Computed values

crystal, symmetry, method, formation energy per atom [eV atom⁻¹], lab value
NaSiBO4, P63, r²SCAN, -2.71, -
cubic RuPtAgGa, F-43m, PBEsol, 0.01, -
tetragonal HfRuNiSi2, I-4m2, PET-OMat-S (machine-learned potential), -0.72, -
orthorhombic FeMoI5, Cmme, r²SCAN, -0.38, -
rhombohedral PdCl2, R-3, r2SCAN+rVV10, -0.66, PdCl2 (phase not stated): formation enthalpy -199 kJ/mol (298 K)
baddeleyite-type NbON, P21/c, r2SCAN+rVV10, -2.05, -
Ru2Al3, I4/mmm, LDA, -0.68, -
trigonal Li3MgPd2Ge2, P3m1, r²SCAN, -0.44, -
antiperovskite Ca3NBi, -, PBEsol, -1.12, -
chalcopyrite LiInSe2, -, r²SCAN, -1.05, -
orthorhombic Li2TiN2, Ibam, HSE06, -0.99, -
cubic Zr2MoRu, Fm-3m, LDA, -0.28, -
Rb3AuHfF6, P4/mbm, r²SCAN, -3.02, -
tetragonal Hg6In4Ga, P4/mmm, r²SCAN, 0.04, -
Ge4S5Se3, Cm, PBE, -0.24, -
hexagonal KCuP, P63/mmc, PET-OMAD-S (machine-learned potential), -0.23, -
rhombohedral SbI3, R-3c, r2SCAN+rVV10, -0.30, "SbI3 (hexagonal, R-3): formation enthalpy -100.4 kJ/mol (298 K)"
Sr2Mg17, R-3m, r²SCAN, -0.05, -
NiAgRu2, P4/mmm, LDA, 0.50, -
orthorhombic Sc2Ru5B4, Pbam, r²SCAN, -0.68, -
monoclinic BiNbO4, C2/c, r²SCAN, -2.29, -
Rb2HgO2, I4/mmm, HSE06, -1.00, -
tetragonal Sc4OsSnBi2, P4/mmm, r²SCAN, -0.50, -
hexagonal KZnSb, P63/mmc, r2SCAN+rVV10, -0.50, -
trigonal Nb2TiC3, P-3m1, PBE, -0.74, -
tetragonal TaRhRu2, P4/mmm, LDA, -0.33, -
WAl4, Cm, r²SCAN, -0.15, -
Sr3CaO4, R-3m, r2SCAN+rVV10, -3.08, -
tetragonal NaAgS, P4/nmm, r²SCAN, -0.73, -
tetragonal NaAl2OF5, P4/mmm, r²SCAN, -3.50, -
rhombohedral Ti3InO6, R3, PBE, -2.47, -
tetragonal NiRhAs, P4/nmm, r²SCAN, -0.43, -